GaMoNi in Imma by r2SCAN → mean atomic volume 12.9 A^3/atom
film of nickel(111) on strontium fluoride (110) by r2SCAN+rVV10 with HSE06 band edges → n-type barrier height 3.83 eV
BeBr2I4K2Sr in Cmc2_1 by r2SCAN → bulk modulus B 11 GPa
Mo2Se6W in P3m1, CB electrons by HSE06 with spin–orbit coupling → 900 K Seebeck coefficient when doped to 1e+18 carriers per cubic centimeter -734 μV/K, 900 K Seebeck coefficient when doped to 1e+19 carriers per cubic centimeter -541 μV/K, 900 K Seebeck coefficient when doped to 1e+20 carriers per cubic centimeter -344 μV/K, 900 K Seebeck coefficient when doped to 1e+21 carriers per cubic centimeter -158 μV/K
Pd8GeSb2 in C2/m by r2SCAN → Fermi-level DOS projected onto Pd 4d orbitals (per eV per Pd atom) 0.25, Fermi-level DOS projected onto Ge 4s orbitals (per eV per Ge atom) 0.072, Fermi-level DOS projected onto Ge 4p orbitals (per eV per Ge atom) 0.36, Fermi-level DOS projected onto Sb 5s orbitals (per eV per Sb atom) 0.059, Fermi-level DOS projected onto Sb 5p orbitals (per eV per Sb atom) 0.46
D03 TaW3 by r2SCAN → average linear CTE at 1000 K 4.9 ppm/K, average linear CTE at 1300 K 4.9 ppm/K
Bi2IInS4 in C2/m by r2SCAN with spin–orbit coupling → r²SCAN energy gap with spin-orbit interaction 1.26 eV
SrCa2Zn2 in Cmmm, (100) surface, 4.4 Å film by r2SCAN → WF 2.74 eV